First-principles data

Compound  Method  Remark  Result
SiGe (Ge fraction 0.375)/SiGe (Ge fraction 0.9375) heterojunction, pseudomorphic on Ge(001)  HSE06 + spin-orbit coupling  -  CBO (Si$_{0.0625}$Ge$_{0.9375}$ relative to Si$_{0.625}$Ge$_{0.375}$) 0.463 eV; VBO (Si$_{0.625}$Ge$_{0.375}$ relative to Si$_{0.0625}$Ge$_{0.9375}$) -0.305 eV; calculated energy gap of Si$_{0.625}$Ge$_{0.375}$ 0.602 eV; calculated energy gap of Si$_{0.0625}$Ge$_{0.9375}$ 0.760 eV
GaAsSb (Sb fraction 0.125)/GaAs heterojunction, pseudomorphic on GaAs$_{0.875}$Sb$_{0.125}$(110)  HSE06 + spin-orbit coupling  -  CBO (GaAs relative to GaAs$_{0.875}$Sb$_{0.125}$) -0.002 eV; VBO (GaAs$_{0.875}$Sb$_{0.125}$ relative to GaAs) 0.135 eV; calculated energy gap of GaAs$_{0.875}$Sb$_{0.125}$ 0.992 eV; calculated energy gap of GaAs 1.126 eV
Ge/SiGe (Ge fraction 0.84375) heterojunction, pseudomorphic on Si$_{0.28125}$Ge$_{0.71875}$(001)  HSE06 + spin-orbit coupling  -  CBO (Si$_{0.15625}$Ge$_{0.84375}$ relative to Ge) 0.0345 eV; VBO (Ge relative to Si$_{0.15625}$Ge$_{0.84375}$) 0.162 eV; calculated energy gap of Ge 0.702 eV; calculated energy gap of Si$_{0.15625}$Ge$_{0.84375}$ 0.898 eV
CdSTe (Te fraction 0.6875)/ZnMgTe (Zn fraction 0.1875) heterojunction, pseudomorphic on Zn$_{0.1875}$Mg$_{0.8125}$Te(001)  HSE06 + spin-orbit coupling  -  CBO (Zn$_{0.1875}$Mg$_{0.8125}$Te relative to CdS$_{0.3125}$Te$_{0.6875}$) 1.247 eV; VBO (CdS$_{0.3125}$Te$_{0.6875}$ relative to Zn$_{0.1875}$Mg$_{0.8125}$Te) 0.374 eV; calculated energy gap of CdS$_{0.3125}$Te$_{0.6875}$ 1.123 eV; calculated energy gap of Zn$_{0.1875}$Mg$_{0.8125}$Te 2.744 eV
Si0.09375Ge0.90625/GaAs0.125P0.625Sb0.25 on Si0.09375Ge0.90625(110)  HSE06 + spin-orbit coupling  this method failed a lab check: barrier for electrons  CBO (GaAs$_{0.125}$P$_{0.625}$Sb$_{0.25}$ relative to Si$_{0.09375}$Ge$_{0.90625}$) 0.312 eV
NaTaO$_{3}$/KTaO$_{3}$ heterojunction, pseudomorphic on SrTiO$_{3}$(001)  a dielectric-dependent hybrid + spin-orbit coupling  this method failed a lab check: barrier for electrons  CBO (KTaO$_{3}$ relative to NaTaO$_{3}$) -0.478 eV
GaSb/InAlAs (In fraction 0.5625) heterojunction, pseudomorphic on In$_{0.5625}$Ga$_{0.4375}$As(110)  HSE06 + spin-orbit coupling  -  CBO (In$_{0.5625}$Al$_{0.4375}$As relative to GaSb) -0.248 eV; VBO (GaSb relative to In$_{0.5625}$Al$_{0.4375}$As) 1.13 eV; calculated energy gap of GaSb 0.412 eV; calculated energy gap of In$_{0.5625}$Al$_{0.4375}$As 1.29 eV
Sr$_{0.5}$Ca$_{0.5}$SnO$_{3}$/KTaO$_{3}$ heterojunction, pseudomorphic on SrTiO$_{3}$(001)  a dielectric-dependent hybrid + spin-orbit coupling  this method failed a lab check: barrier for electrons  CBO (KTaO$_{3}$ relative to Sr$_{0.5}$Ca$_{0.5}$SnO$_{3}$) -0.759 eV
In$_{0.375}$Al$_{0.125}$Ga$_{0.5}$As$_{0.9375}$P$_{0.0625}$/InP heterojunction, pseudomorphic on InP(001)  HSE06 + spin-orbit coupling  -  CBO (InP relative to In$_{0.375}$Al$_{0.125}$Ga$_{0.5}$As$_{0.9375}$P$_{0.0625}$) 0.080 eV; VBO (In$_{0.375}$Al$_{0.125}$Ga$_{0.5}$As$_{0.9375}$P$_{0.0625}$ relative to InP) 0.426 eV; calculated energy gap of In$_{0.375}$Al$_{0.125}$Ga$_{0.5}$As$_{0.9375}$P$_{0.0625}$ 0.878 eV; calculated energy gap of InP 1.384 eV
SiGe (Ge fraction 0.09375)/SiGe (Ge fraction 0.34375) heterojunction, pseudomorphic on Si(001)  HSE06 + spin-orbit coupling  -  CBO (Si$_{0.65625}$Ge$_{0.34375}$ relative to Si$_{0.90625}$Ge$_{0.09375}$) 0.0872 eV; VBO (Si$_{0.90625}$Ge$_{0.09375}$ relative to Si$_{0.65625}$Ge$_{0.34375}$) -0.258 eV; calculated energy gap of Si$_{0.90625}$Ge$_{0.09375}$ 1.05 eV; calculated energy gap of Si$_{0.65625}$Ge$_{0.34375}$ 0.875 eV
SiGe (Ge fraction 0.5)/SiSn (Sn fraction 0.09375) heterojunction, pseudomorphic on Si$_{0.90625}$Sn$_{0.09375}$(001)  HSE06 + spin-orbit coupling  -  CBO (Si$_{0.90625}$Sn$_{0.09375}$ relative to Si$_{0.5}$Ge$_{0.5}$) -0.252 eV; VBO (Si$_{0.5}$Ge$_{0.5}$ relative to Si$_{0.90625}$Sn$_{0.09375}$) 0.131 eV; calculated energy gap of Si$_{0.5}$Ge$_{0.5}$ 0.974 eV
AlGaSb (Al fraction 0.1875)/AlSb heterojunction, pseudomorphic on InAs(001)  HSE06 + spin-orbit coupling  -  CBO (AlSb relative to Al$_{0.1875}$Ga$_{0.8125}$Sb) 0.242 eV; VBO (Al$_{0.1875}$Ga$_{0.8125}$Sb relative to AlSb) 0.367 eV; calculated energy gap of Al$_{0.1875}$Ga$_{0.8125}$Sb 0.810 eV; calculated energy gap of AlSb 1.42 eV
KNbO$_{3}$/Ba$_{0.5}$Pb$_{0.5}$Zr$_{0.75}$Ti$_{0.25}$O$_{3}$ heterojunction, pseudomorphic on KNbO$_{3}$(001)  a dielectric-dependent hybrid + spin-orbit coupling  this method failed a lab check: barrier for electrons  CBO (Ba$_{0.5}$Pb$_{0.5}$Zr$_{0.75}$Ti$_{0.25}$O$_{3}$ relative to KNbO$_{3}$) 1.303 eV
ZnMgSe (Zn fraction 0.5625)/HgZnSe (Hg fraction 0.625) heterojunction, pseudomorphic on InP(001)  HSE06 + spin-orbit coupling  -  CBO (Hg$_{0.625}$Zn$_{0.375}$Se relative to Zn$_{0.5625}$Mg$_{0.4375}$Se) -1.479 eV; VBO (Zn$_{0.5625}$Mg$_{0.4375}$Se relative to Hg$_{0.625}$Zn$_{0.375}$Se) -0.658 eV; calculated energy gap of Zn$_{0.5625}$Mg$_{0.4375}$Se 2.645 eV; calculated energy gap of Hg$_{0.625}$Zn$_{0.375}$Se 0.507 eV
GaAsP (P fraction 0.875)/AlGaAs (Al fraction 0.5) heterojunction, pseudomorphic on GaAs(001)  HSE06 + spin-orbit coupling  -  CBO (Al$_{0.5}$Ga$_{0.5}$As relative to GaAs$_{0.125}$P$_{0.875}$) 0.286 eV; VBO (GaAs$_{0.125}$P$_{0.875}$ relative to Al$_{0.5}$Ga$_{0.5}$As) 0.056 eV; calculated energy gap of GaAs$_{0.125}$P$_{0.875}$ 1.615 eV; calculated energy gap of Al$_{0.5}$Ga$_{0.5}$As 1.956 eV
AlN/In0.0625Al0.0625Ga0.875N on Al0.0625Ga0.9375N(0001)  HSE06 + spin-orbit coupling  -  CBO (In$_{0.0625}$Al$_{0.0625}$Ga$_{0.875}$N relative to AlN) -1.482 eV; calculated energy gap of AlN 5.115 eV; calculated energy gap of In$_{0.0625}$Al$_{0.0625}$Ga$_{0.875}$N 3.055 eV
In$_{0.625}$Ga$_{0.375}$As$_{0.6875}$P$_{0.3125}$/InAlAs (In fraction 0.375) heterojunction, pseudomorphic on InP(001)  HSE06 + spin-orbit coupling  -  CBO (In$_{0.375}$Al$_{0.625}$As relative to In$_{0.625}$Ga$_{0.375}$As$_{0.6875}$P$_{0.3125}$) 0.609 eV; VBO (In$_{0.625}$Ga$_{0.375}$As$_{0.6875}$P$_{0.3125}$ relative to In$_{0.375}$Al$_{0.625}$As) 0.192 eV; calculated energy gap of In$_{0.625}$Ga$_{0.375}$As$_{0.6875}$P$_{0.3125}$ 0.810 eV; calculated energy gap of In$_{0.375}$Al$_{0.625}$As 1.611 eV
In$_{0.125}$Al$_{0.6875}$Ga$_{0.1875}$As/InAlP (In fraction 0.3125) heterojunction, pseudomorphic on In$_{0.3125}$Al$_{0.6875}$P(110)  HSE06 + spin-orbit coupling  -  CBO (In$_{0.3125}$Al$_{0.6875}$P relative to In$_{0.125}$Al$_{0.6875}$Ga$_{0.1875}$As) -0.073 eV; VBO (In$_{0.125}$Al$_{0.6875}$Ga$_{0.1875}$As relative to In$_{0.3125}$Al$_{0.6875}$P) 0.635 eV; calculated energy gap of In$_{0.125}$Al$_{0.6875}$Ga$_{0.1875}$As 1.633 eV; calculated energy gap of In$_{0.3125}$Al$_{0.6875}$P 2.196 eV
β-Al0.5In0.25Ga1.25O3/β-Al0.5Ga1.5O3 on β-Al0.5In0.25Ga1.25O3(001)  a dielectric-dependent hybrid + spin-orbit coupling  -  CBO (β-Al$_{0.5}$Ga$_{1.5}$O$_{3}$ relative to β-Al$_{0.5}$In$_{0.25}$Ga$_{1.25}$O$_{3}$) 0.177 eV; calculated energy gap of β-Al$_{0.5}$In$_{0.25}$Ga$_{1.25}$O$_{3}$ 5.105 eV; calculated energy gap of β-Al$_{0.5}$Ga$_{1.5}$O$_{3}$ 5.294 eV
SiGe (Ge fraction 0.75)/SiGe (Ge fraction 0.90625) heterojunction, pseudomorphic on Si$_{0.25}$Ge$_{0.75}$(001)  HSE06 + spin-orbit coupling  -  CBO (Si$_{0.09375}$Ge$_{0.90625}$ relative to Si$_{0.25}$Ge$_{0.75}$) 0.040 eV; VBO (Si$_{0.25}$Ge$_{0.75}$ relative to Si$_{0.09375}$Ge$_{0.90625}$) -0.158 eV; calculated energy gap of Si$_{0.25}$Ge$_{0.75}$ 0.925 eV; calculated energy gap of Si$_{0.09375}$Ge$_{0.90625}$ 0.806 eV
Al$_{0.25}$Ga$_{0.75}$As$_{0.625}$P$_{0.375}$/AlGaAs (Al fraction 0.375) heterojunction, pseudomorphic on Al$_{0.375}$Ga$_{0.625}$As(001)  HSE06 + spin-orbit coupling  -  CBO (Al$_{0.375}$Ga$_{0.625}$As relative to Al$_{0.25}$Ga$_{0.75}$As$_{0.625}$P$_{0.375}$) 0.000849 eV; VBO (Al$_{0.25}$Ga$_{0.75}$As$_{0.625}$P$_{0.375}$ relative to Al$_{0.375}$Ga$_{0.625}$As) -0.0283 eV; calculated energy gap of Al$_{0.25}$Ga$_{0.75}$As$_{0.625}$P$_{0.375}$ 1.83 eV; calculated energy gap of Al$_{0.375}$Ga$_{0.625}$As 1.81 eV
InAs$_{0.5}$P$_{0.3125}$Sb$_{0.1875}$/InAs heterojunction, pseudomorphic on InAs(001)  HSE06 + spin-orbit coupling  -  CBO (InAs relative to InAs$_{0.5}$P$_{0.3125}$Sb$_{0.1875}$) -0.166 eV; VBO (InAs$_{0.5}$P$_{0.3125}$Sb$_{0.1875}$ relative to InAs) 0.114 eV; calculated energy gap of InAs$_{0.5}$P$_{0.3125}$Sb$_{0.1875}$ 0.352 eV; calculated energy gap of InAs 0.300 eV
β-Ga$_{2}$O$_{3}$/β-AlGaO$_{3}$ heterojunction, pseudomorphic on β-Al$_{0.25}$Ga$_{1.75}$O$_{3}$($\bar{2}$01)  a dielectric-dependent hybrid + spin-orbit coupling  -  CBO (β-AlGaO$_{3}$ relative to β-Ga$_{2}$O$_{3}$) 0.856 eV; calculated energy gap of β-Ga$_{2}$O$_{3}$ 5.118 eV; calculated energy gap of β-AlGaO$_{3}$ 6.143 eV
In0.75Ga0.25As/AlAs0.625Sb0.375 on InP(001)  HSE06 + spin-orbit coupling  -  CBO (AlAs$_{0.625}$Sb$_{0.375}$ relative to In$_{0.75}$Ga$_{0.25}$As) 0.937 eV; VBO (In$_{0.75}$Ga$_{0.25}$As relative to AlAs$_{0.625}$Sb$_{0.375}$) 0.137 eV; calculated energy gap of In$_{0.75}$Ga$_{0.25}$As 0.448 eV; calculated energy gap of AlAs$_{0.625}$Sb$_{0.375}$ 1.523 eV
MgSTe (Te fraction 0.25)/InP heterojunction, pseudomorphic on InP(110)  HSE06 + spin-orbit coupling  this method failed a lab check: barrier for electrons  CBO (InP relative to MgS$_{0.75}$Te$_{0.25}$) -0.794 eV
SiSn (Sn fraction 0.125)/SiGe (Ge fraction 0.46875) heterojunction, pseudomorphic on Si$_{0.5}$Ge$_{0.5}$(001)  HSE06 + spin-orbit coupling  -  CBO (Si$_{0.53125}$Ge$_{0.46875}$ relative to Si$_{0.875}$Sn$_{0.125}$) 0.125 eV; VBO (Si$_{0.875}$Sn$_{0.125}$ relative to Si$_{0.53125}$Ge$_{0.46875}$) -0.013 eV; calculated energy gap of Si$_{0.875}$Sn$_{0.125}$ 0.844 eV; calculated energy gap of Si$_{0.53125}$Ge$_{0.46875}$ 0.955 eV
AlGaAs (Al fraction 0.1875)/GaAsSb (Sb fraction 0.4375) heterojunction, pseudomorphic on GaAs(001)  HSE06 + spin-orbit coupling  -  CBO (GaAs$_{0.5625}$Sb$_{0.4375}$ relative to Al$_{0.1875}$Ga$_{0.8125}$As) 0.0282 eV; VBO (Al$_{0.1875}$Ga$_{0.8125}$As relative to GaAs$_{0.5625}$Sb$_{0.4375}$) -0.696 eV; calculated energy gap of Al$_{0.1875}$Ga$_{0.8125}$As 1.53 eV; calculated energy gap of GaAs$_{0.5625}$Sb$_{0.4375}$ 0.866 eV
In$_{0.4375}$Al$_{0.5}$Ga$_{0.0625}$As/In$_{0.125}$Ga$_{0.875}$As$_{0.125}$Sb$_{0.875}$ heterojunction, pseudomorphic on InP(001)  HSE06 + spin-orbit coupling  -  CBO (In$_{0.125}$Ga$_{0.875}$As$_{0.125}$Sb$_{0.875}$ relative to In$_{0.4375}$Al$_{0.5}$Ga$_{0.0625}$As) 0.227 eV; VBO (In$_{0.4375}$Al$_{0.5}$Ga$_{0.0625}$As relative to In$_{0.125}$Ga$_{0.875}$As$_{0.125}$Sb$_{0.875}$) -1.11 eV; calculated energy gap of In$_{0.4375}$Al$_{0.5}$Ga$_{0.0625}$As 1.40 eV; calculated energy gap of In$_{0.125}$Ga$_{0.875}$As$_{0.125}$Sb$_{0.875}$ 0.517 eV
In$_{0.125}$Ga$_{0.875}$As$_{0.125}$Sb$_{0.875}$/InAlSb (In fraction 0.3125) heterojunction, pseudomorphic on GaSb(001)  HSE06 + spin-orbit coupling  -  CBO (In$_{0.3125}$Al$_{0.6875}$Sb relative to In$_{0.125}$Ga$_{0.875}$As$_{0.125}$Sb$_{0.875}$) 0.660 eV; VBO (In$_{0.125}$Ga$_{0.875}$As$_{0.125}$Sb$_{0.875}$ relative to In$_{0.3125}$Al$_{0.6875}$Sb) 0.156 eV; calculated energy gap of In$_{0.125}$Ga$_{0.875}$As$_{0.125}$Sb$_{0.875}$ 0.404 eV; calculated energy gap of In$_{0.3125}$Al$_{0.6875}$Sb 1.22 eV
CaZrO$_{3}$/LaAl$_{0.5}$Sc$_{0.5}$O$_{3}$ heterojunction, pseudomorphic on SrTiO$_{3}$(001)  a dielectric-dependent hybrid + spin-orbit coupling  this method failed a lab check: barrier for electrons  CBO (LaAl$_{0.5}$Sc$_{0.5}$O$_{3}$ relative to CaZrO$_{3}$) 0.660 eV
ZnCdSe (Zn fraction 0.5625)/Zn$_{0.625}$Cd$_{0.3125}$Mg$_{0.0625}$Se heterojunction, pseudomorphic on Zn$_{0.625}$Cd$_{0.375}$Se(001)  HSE06 + spin-orbit coupling  -  CBO (Zn$_{0.625}$Cd$_{0.3125}$Mg$_{0.0625}$Se relative to Zn$_{0.5625}$Cd$_{0.4375}$Se) 0.118 eV; VBO (Zn$_{0.5625}$Cd$_{0.4375}$Se relative to Zn$_{0.625}$Cd$_{0.3125}$Mg$_{0.0625}$Se) 0.0602 eV; calculated energy gap of Zn$_{0.5625}$Cd$_{0.4375}$Se 1.80 eV; calculated energy gap of Zn$_{0.625}$Cd$_{0.3125}$Mg$_{0.0625}$Se 1.98 eV
HgCdSe (Hg fraction 0.375)/AlGaSb (Al fraction 0.0625) heterojunction, pseudomorphic on GaSb(110)  HSE06 + spin-orbit coupling  this method failed a lab check: barrier for electrons  CBO (Al$_{0.0625}$Ga$_{0.9375}$Sb relative to Hg$_{0.375}$Cd$_{0.625}$Se) 0.994 eV